compound	symmetry	theory	inverse range of the dielectric screening [Å⁻¹]
orthorhombic Mg$_7$SiN$_6$	Ibam	a fit to the RPA's screening (on r²SCAN's bands)	1.32
Cs6Pb5InBr18	P-1	a fit to the RPA's screening (on r²SCAN's bands)	1.10